Simulation summary

At the r2SCAN+rVV10 with HSE06 band edges level, the point defect H_Te in zinc telluride (ZnTe) (in the growth that favours it most) shows a defect formation energy at mid-gap of 2.90 eV.
According to r2SCAN+rVV10, tetragonal Cd2AuGaTe4 (space group I-42m) has a ΔE(VB1–VB2) of 0.04 eV.